{"formula": "triclinic C18H10S4", "sg": "P-1, #2", "case": "pressurized to 8 GPa", "xc": "rVV10", "hole effective mass (harmonic mean over directions) [m_e]": 0.565}
{"formula": "tetragonal C24H20Si", "sg": "P-421c, #114", "case": "ε_biax = +0.5% in the (110) plane", "xc": "r2SCAN+D3(BJ)", "hole effective mass (harmonic mean over directions) [m_e]": 2.705, "elastic strain energy [meV/atom]": 0.031, "mean in-plane stress (negative in compression) [GPa]": 0.077}
{"formula": "Cd2SnSiAs4", "sg": "I-4", "xc": "TASK", "hole effective mass (harmonic mean over directions) [m_e]": 0.181}
{"formula": "rhombohedral ZnMn2TiO6", "sg": "R3, #146", "case": "biaxially strained by +1.5% in the (0001) plane, cell otherwise fixed", "xc": "DFT (r2SCAN)", "remark": "doubtful", "hole effective mass (harmonic mean over directions) [m_e]": 3.684}